DFT results

r2SCAN0 predicts that HoSnF7 (P21) has a volume of the unit cell (Z = 2) of 261.4 Å³.

HSE06 hybrid DFT gives the cesium tantalum arsenide CsTaAs$_{2}$ (I$\bar{4}$2d, no. 122) a volume of the unit cell (16 atoms) of 617.8 Å³.

PET-MAD-S 1.6 (machine-learned potential) gives Ba2Zr6BCl17 (I4/m) a volume of the unit cell (52 atoms) of 1358 Å³.

r2SCAN meta-GGA gives Sn$_{3}$As$_{2}$Se$_{3}$Te$_{3}$ (C2/m, no. 12) a volume of the unit cell (Z = 2) of 614.7 Å³.

BLYP gives MgIn$_{2}$SiN$_{4}$ (I$\bar{4}$2m, no. 121) a volume of the unit cell (16 atoms) of 222.5 Å³.

DFT (PBE) gives Rh2O3(II)-type diindium trioxide a volume of the unit cell of 257.1 Å³ and a number of atoms in the cell of 20.

r2SCAN+rVV10 predicts that WV$_{3}$SeTe$_{7}$ (Pm, no. 6) has a volume of the unit cell (Z = 1) of 290.3 Å³ and a volume per atom of 24.19 Å³.

r2SCAN meta-GGA gives Mg$_{2}$Sn$_{3}$S$_{3}$Se$_{2}$ (R$\bar{3}$m, no. 166) a volume of the unit cell (hexagonal axes) of 693.9 Å³, a number of atoms in the cell of 30 and a volume per atom of 23.13 Å³.

MACE-MPA-0 (machine-learned potential) predicts that the lanthanum nickel aluminum oxide La$_{2}$NiAlO$_{6}$ (P4/mmm, no. 123) has a volume of the unit cell (Z = 1) of 113.8 Å³ and a volume per atom of 11.38 Å³.

r2SCAN+rVV10 gives CaCuSbS$_{3}$ (Pmn2$_{1}$, no. 31) a volume of the unit cell of 515.3 Å³ and a number of formula units Z of 4.

Stillinger-Weber (force field) predicts that Hg$_{5}$S$_{4}$Te (I$\bar{4}$m2, no. 119) has a volume of the unit cell of 532.1 Å³ and a number of atoms in the cell of 20.

DFT (PBEsol) predicts that the hafnium titanium carbide HfTi$_{3}$C$_{4}$ (P4/mmm, no. 123) has a volume of the unit cell of 84.34 Å³ and a number of atoms in the cell of 8.